HSE06 + spin-orbit coupling gives holes in CaBiO₃ [R3, No. 146] a Seebeck coefficient at 900 K (doping 1e+18 per cm³) of 777 μV/K, a Seebeck coefficient at 900 K (doping 1e+19 per cm³) of 579 μV/K, a Seebeck coefficient at 900 K (doping 1e+20 per cm³) of 381 μV/K and a Seebeck coefficient at 900 K (doping 1e+21 per cm³) of 179 μV/K.